Task: estimate the r2SCAN result for a (1 0 -1) slab of intermetallic Y4Mg3Ru2 (P2/m, no. 10) (terminated by half a layer of Mg, with YMg beneath).
Answer: workfunction 3.28 eV

Task: estimate the r2SCAN+rVV10 result for Ba4GeSiS8 (Pmc2_1, no. 26).
Answer: modulus of rigidity 16.8 GPa, Young's modulus (Y) 44.2 GPa, Poisson's ratio σ 0.32, D_calc 4.08 g/cm³, inverse volume compressibility 38.9 GPa and universal elastic anisotropy index 1.1

Q: What does r2SCAN with HSE06 band edges give for substitutional vanadium on the Nb site in monoclinic NbAlO4?
A: The E_ZPL (hole capture, initial charge -1) is 3.59 eV, the relaxation energy E_rel (hole capture, initial charge -1) is 0.94 eV, the mean phonon energy E_ph for capture of a hole by the -1 charge state is 84 meV, the Huang–Rhys factor (lower bound) for hole capture in the -1 charge state is 11.1 and the vertical emission energy for radiative hole capture by the -1 state is 2.65 eV.

Task: estimate the SevenNet-0 (machine-learned potential) result for Ir5RhSn8 (P1).
Answer: mean atomic volume 20.5 A^3/atom

Q: What does r2SCAN give for Sr6InGa (I4/mmm)?
A: The abs(C_Q) for Ga is 9.14 MHz and the highest zero-field quadrupole resonance frequency of the Ga nuclei is 4.57 MHz.

Task: estimate the r2SCAN result for NbPd3Zn2 (P4/mmm).
Answer: calculated band gap E_g 0.00 eV

Q: What does r2SCAN with HSE06 band edges give for an Al vacancy in indium aluminum phosphide (InAl2P3) (Cc, no. 9) (Wyckoff site 4a, x = 0.0, y = 0.25, z = 0.5)?
A: The trap level E_t − E_v (-3/-2) is 1.62 eV and the trap depth E_c − E_t (-3/-2) is 0.70 eV.

Task: estimate the r2SCAN result for a (10-11) slab of titanium nitride (Ti3N) (P6_322, no. 182).
Answer: workfunction 3.18 eV

As measured, Hf (P63/mmc) has a shear modulus of 55.8 GPa (polycrystal average from elastic constants) and a bulk modulus of 108.9 GPa (298 K). As measured, Hf (hcp, P63/mmc) has a Young's modulus of 143 GPa and a Poisson's ratio of 0.3. As measured, Hf (hexagonal, P63/mmc) has a density of 13.28 g/cm³ (293 K).
Q: What does r2SCAN give for Hf (R-3m, no. 166)?
A: The modulus of rigidity is 57.7 GPa, the Young's modulus (Y) is 147 GPa, the Poisson's ratio σ is 0.28, the D_calc is 13.2 g/cm³, the inverse volume compressibility is 110 GPa and the universal elastic anisotropy index is 0.14.

Q: What does r2SCAN give for intermetallic MgAg6Zn8 (R-3, no. 148)?
A: The CIE L* is 89, the CIELAB red-green coordinate a* is 2, the b* is 1 and the C* value in CIELAB color space is 2.

Q: What does r2SCAN give for intermetallic CaLaMgZn (P4mm, no. 99)?
A: The mean La spin magnetic moment including the spin polarization it induces is 0.38 μ_B.

Q: What does r2SCAN shifted to the HSE06 gap give for K3Ca2H7 (I4/mmm)?
A: The direct optical absorption onset E_onset at 1 μm⁻¹ is 4.48 eV, the calculated absorption threshold measured from the band-gap energy is 0.10 eV, the direct optical absorption onset E_onset at 10 μm⁻¹ is 4.74 eV, the coefficient of direct absorption for 589 nm light is 0.00 per μm and the limiting efficiency of a 0.5-micrometre-thick solar cell based on the direct absorption spectrum is 0.0 %.

Q: What does r2SCAN give for Ti6SiAs2 (P-62m, no. 189)?
A: The wavelength of the dip in reflectivity is 480 nm and the reflectance R(λ_dip) is 39 %.

Q: What does r2SCAN+rVV10 give for intermetallic Pt2AuBi4 (Fd-3m, no. 227)?
A: The EFG tensor eigenvalue V_zz for Bi is -5.91 ×10²¹ V/m², the asymmetry parameter of the electric field gradient at Bi is 0.00, the abs(C_Q) for Bi is 60.3 MHz and the highest zero-field quadrupole resonance frequency of the Bi nuclei is 10.1 MHz.

Task: estimate the B3LYP result for SnGeSi2O8 (Immm, no. 71).
Answer: mean atomic volume 9.4 A^3/atom

Task: estimate the HSE06 result for intermetallic CaIn3 (Pm-3m, no. 221) (remark: doubtful).
Answer: average Fermi velocity 9.293 10⁵ m/s

Task: estimate the HSE06 result for SnGe3O8 (Immm).
Answer: calculated band gap E_g 3.28 eV

Task: estimate the MACE-MPA-0 (machine-learned potential) result for manganese phosphide (Mn3P) (Cmcm, no. 63) (remark: not the ground state).
Answer: enthalpy of formation -0.39 eV/atom

Q: What does derived from AFQMC on cohesion (with the RPA's size correction) give for potassium lithium antimonide (K2LiSb) (Cmcm, no. 63)?
A: The correlation energy contribution to cohesion is 1.00 eV/atom.

Task: estimate the r2SCAN result for monoclinic Ga2S3 (Cc, no. 9).
Answer: elastic stiffness C44 26.1 GPa, elastic stiffness C55 24.8 GPa, elastic stiffness C66 28.8 GPa, elastic stiffness C15 8.8 GPa, elastic stiffness C25 -10.4 GPa and elastic stiffness C35 -4.0 GPa

Q: What does HSE06 give for interstitial F in O-Hf-Si glass (16.7 at.% Hf and 16.7 at.% Si, balance O) (averaged over sites, E_F = E_VBM, relative to F2 molecules) (remark: this method failed its lab check; a learned potential made the glass)?
A: The formation energy in charge state -1 is 0.20 eV.

Task: estimate the PET-OMAD-S+D3(BJ) (machine-learned potential) result for a two-dimensional crystal of AgP2BiSe6 (R-3, no. 148) (1L nanosheet).
Answer: energy of cleavage 0.57 J m-2

Task: estimate the r2SCAN result for intermetallic Ti4Ru3Cu (Fmmm, no. 69).
Answer: lattice parameter a 6.139 Å, unit-cell edge length b 8.672 Å, c-axis lattice parameter 17.36 Å, D_calc 8.023 g/cm³, mean NN distance 2.653 Å and average bond length from Cu to its 8 closest atoms 2.658 Å

Q: What does Stillinger-Weber (force field) give for Cd5SeTe4 (I-4m2, no. 119)?
A: The frequency of the lowest Γ-point optical mode (negative values denote imaginary frequencies) is 41.68 cm-1.